crystal; space group; case; method; S(298.15 K) [J/(mol K)]; observed
trigonal Ag2AuIn; P-3m1; -; DFT (PBEsol); 190.88; -
trigonal magnesium bismuthide (Mg3Bi2); -; -; PET-OMAD-S (machine-learned potential); 209.85; standard entropy = 45.85 cal/(mol K) (298 K)
trigonal AgAl; P-3m1; -; PET-OMAD-S (machine-learned potential); 71.32; -
SiGe; P-3m1; -; DFT (PBEsol); 51.96; -
rhombohedral KO2Y; R-3m; -; DFT (PBEsol); 95.56; -
rhombohedral potassium lutetium sulfide (KLuS2); R-3m; -; PET-OMAD-S (machine-learned potential); 149.36; -
wurtzite cadmium selenide (CdSe); -; -; DFT (PBEsol); 86.56; standard entropy = 80.3 J/(mol K) (298 K)
PbFCl-type ClFSr; -; -; DFT (PBEsol); 95.49; -
AlB2-type niobium diboride (NbB2); -; at a pressure of 6 GPa; PET-OMAD-S (machine-learned potential); 39.27; NbB2 (hexagonal, P6/mmm) at ambient pressure: standard entropy = 37.4 J/(mol K) (298 K)
hexagonal ordered Si0.5Sn0.5; P-6m2; -; DFT (PBEsol); 31.59; -
tetragonal Ga2NP; P-4m2; -; DFT (PBEsol); 89.96; -
layered LiRhO2; R-3m; -; PET-OMAD-S (machine-learned potential); 69.88; -